Calculated properties

NaLi3Pa4O12 (Im-3) by r2SCAN => zz component of the Na electric-field-gradient tensor in its principal axis system 0.00 ×10²¹ V/m², zz component of the Li electric-field-gradient tensor in its principal axis system 0.31 ×10²¹ V/m², Li-site field-gradient asymmetry parameter 0.17, magnitude of the Li quadrupole coupling constant 0.296 MHz, highest ν_NQR(Li) 0.149 MHz, zz component of the Pa electric-field-gradient tensor in its principal axis system 1.40 ×10²¹ V/m²
intermetallic Rb₂Au₃ (#71) by r2SCAN => zz component of the Rb electric-field-gradient tensor in its principal axis system -5.00 ×10²¹ V/m², Rb-site field-gradient asymmetry parameter 0.31, magnitude of the Rb quadrupole coupling constant 16.2 MHz, highest ν_NQR(Rb) 8.21 MHz